Computed values

Crystal & Space group & Functional & Remark & Result \\
\hline
monoclinic Na$_{3}$Fe(AsO$_{4}$)(BO$_{3}$) & P2$_{1}$/m & r²SCAN+U & - & NN B–O separation 1.34 Å; NN As–O separation 1.68 Å; NN Fe–O separation 1.98 Å; NN Na–O separation 2.23 Å \\
Ba6IrPd2 & Pnnm & r2SCAN & - & calculated density 5.13 g/cc; formation energy ΔE$_{cp}$ relative to the most competing phases 17 meV/atom; atomisation energy per atom 3.43 eV per atom; DOS at the Fermi level 0.64 per eV per atom \\
orthorhombic Cu$_{9}$Ta$_{16}$O$_{48}$ & Fmmm & r2SCAN & the magnetic order is undecided & magnetic moment per atom 0.10 μB/atom \\
orthorhombic La$_{2}$Rh$_{4}$GaAs$_{3}$ & C222 & r2SCAN & - & lattice parameter along the a axis 6.019 Å; b lattice parameter 18.05 Å; c-axis length 10.21 Å \\